crystal & space group & functional & valence spin splitting [meV] & valence spin splitting coefficient α [eV Å] & conduction spin splitting [meV] & conduction spin splitting coefficient α [eV Å] \\
\hline
monoclinic KPH2S2 & C2/c & r2SCAN + SOC & 0.00 & 0.00 & 0.00 & 0.00 \\
monoclinic Pb(SCN)2 & C2/c & r2SCAN + SOC & 0.00 & 0.00 & 0.00 & 0.00 \\
monoclinic Hg2OI & C2/c & r2SCAN + SOC & 0.00 & 0.00 & 0.00 & 0.00 \\
trigonal Sn2GeBr6 & P-3m1 & r2SCAN + SOC & 0.00 & 0.00 & 0.00 & 0.00 \\